[HSE06+D3] La2Co2S5 (space group Cmc21): cell volume (36 atoms) = 713.2 Å³
[r²SCAN] PdPt2Ag4 (space group R-3m): unit-cell volume (hexagonal axes, Z = 3) = 348.0 Å³, volume per atom = 16.57 Å³
[r2SCAN+D3(BJ)] La2MgO6Si (space group R-3, No. 148): conventional cell volume (hexagonal axes, 30 atoms) = 328.1 Å³
[r²SCAN] Ta3W (space group Immm): conventional cell volume = 139.5 Å³, number of atoms in the cell = 8
[r2SCAN+rVV10] Ag2CsPS4 (space group I222, No. 23): volume of the conventional unit cell = 402.2 Å³, number of atoms in the cell = 16, volume per atom = 25.14 Å³
[r²SCAN] CoHfMnNb (space group F-43m, No. 216): unit cell volume = 239.4 Å³, number of atoms in the cell = 16, volume per atom = 14.96 Å³
[PBE+D3(BJ)] AlAs8B7 (space group Fmm2, No. 42): cell volume V = 1175 Å³, number of formula units Z = 4
[PBEsol] Ba4Bi5Sn2 (space group P2/m, No. 10): unit cell volume (Z = 1) = 401.6 Å³
[r2SCAN+rVV10] Bi24PdS48Sb7 (space group P1, No. 1): unit-cell volume = 2083 Å³, number of atoms in the cell = 80
[r2SCAN+rVV10] Cu4Te4Ti (space group P-43m, No. 215): cell volume V (Z = 1) = 210.7 Å³
[r²SCAN] Ir2Ti (space group Pnma, No. 62): unit cell volume = 174.4 Å³, number of atoms in the cell = 12
[PBE] Fe2Co2Pt3 (space group I4mm): unit cell volume = 187.1 Å³, number of atoms in the cell = 14